At the r2SCAN level, Au2Ag2ZrMg2Sc in P-4m2 shows an energy of formation of -0.5 eV/atom.
At the r2SCAN level, InGaAsBi in P3m1 shows an energy of formation of -0.2 eV/atom.
At the r2SCAN level, GaNi2Y in P63/mmc shows an energy of formation of -0.6 eV/atom.
At the SevenNet-0 (machine-learned potential) level, V3Cu2 in I4/mmm shows an energy of formation of 0.1 eV/atom.
According to r2SCAN, Pt14VMg in P4/mmm has an energy of formation of -0.3 eV/atom.
At the LDA level, Ni5PdPtRu in P4/mmm shows an energy of formation of 0.1 eV/atom.
According to r²SCAN+rVV10, SnMnCuTe3 in P21/m has an energy of formation of -0.3 eV/atom.
According to r2SCAN, Sc4Y2Ge3O2 in I4/mmm has an energy of formation of -1.8 eV/atom.
At the r²SCAN+D3(BJ) level, a 2D form of Pt2Sn2TiSe10 in C2/m (1 layer) shows an energy of formation of -0.5 eV/atom.
According to r2SCAN, Pd6P in P21/c has an energy of formation of -0.3 eV/atom.
At the PET-OMAD-S (machine-learned potential) level, Sn3Ge3SeS3Te2 in Cm shows an energy of formation of -0.3 eV/atom.
According to r²SCAN+rVV10, BaNaBSe3 in C2/m has an energy of formation of -1.3 eV/atom.
According to PBEsol, Rb3SO4F in P-43m has an energy of formation of -2.1 eV/atom.
According to HSE06+D3(BJ), Sc2Si in P-3m1 has an energy of formation of -0.2 eV/atom.
According to LDA, CsRbNa2Ti2O6 in Amm2 (remark: doubtful: it includes the strain energy of another functional's geometry) has an energy of formation of -2.8 eV/atom.
At the r²SCAN+rVV10 level, Ba5Bi2O2 in Cc shows an energy of formation of -1.9 eV/atom.
At the r2SCAN level, Pd2RhRu in R3m shows an energy of formation of 0.1 eV/atom.
According to r2SCAN, Hf2Co2Al in Cmmm has an energy of formation of -0.3 eV/atom.
At the WC level, ordered Sn0.25Ge0.75Te in Pmmm (remark: doubtful: it includes the strain energy of another functional's geometry) shows an energy of formation of -0.1 eV/atom.
According to r2SCAN, TiTa2C2 in R-3m has an energy of formation of -0.9 eV/atom.
At the r2SCAN level, GaTlSiF6 in P3m1 shows an energy of formation of -2.7 eV/atom.
According to r2SCAN, InZn4Ag4 in I4/mmm has an energy of formation of 0.0 eV/atom.
At the TM level, AgMgSr in P4/nmm (remark: doubtful: it includes the strain energy of another functional's geometry) shows an energy of formation of -0.1 eV/atom.
At the r2SCAN level, Cu4O3 in I-43d shows an energy of formation of -0.4 eV/atom.